Computed values

AlGa2Te3 [#8] was studied in r2SCAN+rVV10, where its unit cell volume equals 739.0 Å³ and its number of formula units Z equals 4.

RbOH·2H2O [#107] was studied in r2SCAN+D3, where its volume of the unit cell equals 170.6 Å³ and its number of formula units Z equals 2.

Within r2SCAN+SOC, GaPd2 [#12] is found to have a cell volume V of 176.4 Å³, a number of atoms in the cell of 12 and a volume per atom of 14.70 Å³.

Within EAM (force field), Ag4Pd2Pt3 [#42] is found to have a unit cell volume (36 atoms) of 551.7 Å³.

L12 Au3Pt was studied in PET-MAD-S 1.6 (machine-learned potential), where its volume of the unit cell equals 68.58 Å³ and its number of atoms in the cell equals 4.

CsCl-type MnHg [Pm-3m] was studied in r2SCAN meta-GGA, where its volume of the unit cell equals 36.50 Å³, its number of atoms in the cell equals 2 and its volume per atom equals 18.25 Å³.

Within PET-MAD-S 1.6 (machine-learned potential), CuHgLiS4Si [#82] is found to have a cell volume (16 atoms) of 317.8 Å³.

Ti2GeC MAX phase [P63/mmc] was studied in r2SCAN meta-GGA, where its unit-cell volume (8 atoms) equals 106.4 Å³.

Within optB88-vdW, BaCd2Sb2 [Fmmm] is found to have a cell volume V (20 atoms) of 627.6 Å³.

CdHgPb2Se4 [#121] was studied in HSE06 hybrid DFT, where its conventional cell volume equals 551.6 Å³, its number of formula units Z equals 2 and its volume per atom equals 34.48 Å³.

SnAu2SbBi2 [Cm] was studied in DFT (PBEsol), where its unit-cell volume equals 322.0 Å³ and its number of formula units Z equals 2.

Within r2SCAN meta-GGA, Al6As4SbP [C222] is found to have a volume of the unit cell of 562.6 Å³, a number of atoms in the cell of 24 and a volume per atom of 23.44 Å³.

Cu2Te (cuprous telluride) [#164] was studied in r2SCAN meta-GGA, where its unit-cell volume (Z = 2) equals 117.7 Å³.

AsK4PZn [#160] was studied in DFT (PBEsol), where its volume of the conventional unit cell (hexagonal axes) equals 723.6 Å³ and its number of formula units Z equals 3.

Co3GeW2 [#194] was studied in DFT (PBEsol), where its cell volume V equals 145.2 Å³ and its number of atoms in the cell equals 12.

Within r2SCAN+rVV10, Cs3Rb5(SH)4I4 [R3m] is found to have a cell volume V (hexagonal axes) of 2178 Å³, a number of formula units Z of 3 and a volume per atom of 36.30 Å³.

Within DFT (PBE), ClO2PbSb [#63] is found to have a unit-cell volume (20 atoms) of 394.4 Å³.

Within DFT (PBEsol), AgBaSe3Y [#63] is found to have a unit-cell volume (Z = 4) of 622.3 Å³.

RaTi(AsO4)2 [C2/m] was studied in r2SCAN meta-GGA, where its unit cell volume (24 atoms) equals 367.9 Å³ and its volume per atom equals 15.33 Å³.

Na2S4TiU [#10] was studied in r2SCAN meta-GGA, where its volume of the unit cell equals 169.0 Å³ and its number of atoms in the cell equals 8.

Within DFT (PBE), α-AgSbS2 [C2/c] is found to have a unit-cell volume (Z = 8) of 791.7 Å³.

Cd6S5Te [#5] was studied in PET-OMat-S+D3(BJ) (machine-learned potential), where its cell volume V (Z = 2) equals 638.5 Å³.

Within r2SCAN meta-GGA, IrLa4O7 [#12] is found to have a cell volume V (24 atoms) of 372.7 Å³.

GeHf2O6 [C2] was studied in DFT (PBEsol), where its unit cell volume (18 atoms) equals 300.5 Å³ and its volume per atom equals 16.69 Å³.

Within DFT (PBEsol), Mg2GeSiN4 [Pc] is found to have a volume of the conventional unit cell of 179.2 Å³, a number of atoms in the cell of 16 and a volume per atom of 11.20 Å³.

Within MACE-MPA-0 (machine-learned potential), YIn2GaO6 [R3] is found to have a cell volume V (hexagonal axes, Z = 3) of 384.8 Å³.

Within r2SCAN meta-GGA, WCoIr2 [Cmcm] is found to have a unit cell volume (Z = 4) of 218.9 Å³ and a volume per atom of 13.68 Å³.

AlGaP2 [Pmm2] was studied in SevenNet-l3i5 (machine-learned potential), where its conventional cell volume equals 249.5 Å³, its number of formula units Z equals 3 and its volume per atom equals 20.79 Å³.

Within r2SCAN+rVV10, Ge2HfTe4 [#166] is found to have a cell volume V (hexagonal axes) of 615.5 Å³ and a number of atoms in the cell of 21.

Within r2SCAN+rVV10, EuMgRb2Sb2 [#115] is found to have a unit cell volume (Z = 1) of 228.0 Å³.

RaMo(PO4)2 [P-1] was studied in r2SCAN+U, where its unit-cell volume (12 atoms) equals 176.5 Å³.

MgAl2S4 [R-3m] was studied in PET-OMat-S+D3(BJ) (machine-learned potential), where its unit cell volume (hexagonal axes, Z = 3) equals 424.9 Å³ and its volume per atom equals 20.23 Å³.